| compound | space group | method | E_form [eV/atom] |
|---|---|---|---|
| GaHg2AgS4 | Pmn21 | DFT-r2SCAN | -0.42 |
| Ti4GaSiC2 | P-6m2 | DFT-r2SCAN | -0.86 |